Calculated properties

Formula & Symmetry & Theory & net spin moment [Bohr magnetons per atom] \\
\hline
Rb$_6$Si$_2$O$_7$ & P2$_1$/c, No. 14 & r2SCAN & 0.00 \\